GaRhMgSc [F-43m, cubic] was studied in r2SCAN meta-GGA, where its Re εr at 633 nm wavelength equals -1.6 and its Im(ε) at 633 nm equals 5.6. Nb4O5 [P4_2/nmc, tetragonal] ((100) plane strained biaxially by -1.2%) was studied in r2SCAN meta-GGA, where its spectral reflectance at 589 nm equals 41.42 %, its refractive index at 589 nm equals 4.252, its 589 nm extinction coefficient equals 1.204, its refractive index at 193 nm equals 1.727 and its 193 nm extinction coefficient equals 1.350. Sc3Na2CsSe6 [Cm, monoclinic] was studied in DFT (PBEsol), where its minimum optical phonon frequency ω_min at the Γ point (imaginary modes negative) equals 65.72 1/cm, its direction-averaged optical dielectric constant equals 7.196 and its n∞ (orientational average) equals 2.683. Ag11Sr [I4_1/amd, tetragonal] was studied in r2SCAN meta-GGA, where its V/N equals 20 Å^3/atom. AuFr3I6 [Immm, orthorhombic] was studied in r2SCAN+rVV10, where its Au 5d electron count per atom (filled states) equals 9.4, its normalized first moment of the occupied Au 5d projected density of states about the VBM equals -4.25 eV, its I 5p electron count per atom (filled states) equals 5.4 and its normalized first moment of the occupied I 5p projected density of states about the VBM equals -1.17 eV. ordered Ga0.75Al0.25P [P-4m2, tetragonal] ((001) plane strained biaxially by +0.75%) was studied in GFN1-xTB (tight binding), where its energy relative to the unstrained structure equals 0.788 meV per atom and its direction-averaged in-plane stress σip (positive for tension) equals 0.756 GPa. Within r2SCAN meta-GGA, EuNaS2 [R-3m, rhombohedral] is found to have a Eu–S nearest-neighbor distance of 2.81 Å and a Na–S nearest-neighbor distance of 2.95 Å. SnIn4AlMn6Zr [P-6m2, hexagonal] was studied in BEEF-vdW (remark: doubtful: it includes the strain energy of another functional's geometry), where its mixing enthalpy with respect to P-6m2 ZrMn6AlSn5 and P-6m2 ZrMn6AlIn5 equals 18.21 meV per atom. Within r2SCAN meta-GGA, PtRh2In6 [P-3m1, trigonal] is found to have a mass density of 9.428 g/cc, an average nearest-neighbor distance of 2.727 Å, an a-axis length of 4.483 Å, a lattice constant c of 11.03 Å and an average distance from the In site to its first coordination shell of 3.263 Å. Within r2SCAN+SOC, conduction electrons in ordered Mg0.5Hg0.5Te [P-4m2, tetragonal] is found to have an absolute Seebeck coefficient S(T = 600 K) at doping level N = 1e+18 cm⁻³ of -305 uV/K, an absolute Seebeck coefficient S(T = 600 K) at doping level N = 1e+19 cm⁻³ of -138 uV/K and an absolute Seebeck coefficient S(T = 600 K) at doping level N = 1e+20 cm⁻³ of -84 uV/K. Within r2SCAN+U+rVV10, NiLaCsBr6 [P312, trigonal] is found to have a Ni–Br nearest-neighbor distance of 2.59 Å, a La–Br nearest-neighbor distance of 2.94 Å and a Cs–Br nearest-neighbor distance of 3.56 Å. strontium monoaluminate [R-3m, rhombohedral] was studied in an estimate of Ce³⁺'s light (r2SCAN+U ΔSCF and a learned potential's force constants), where its estimated ΔE_Stokes(Ce³⁺) equals 0.31 eV and its estimated FWHM of each of the two Ce³⁺ emission bands at room temperature equals 233 meV.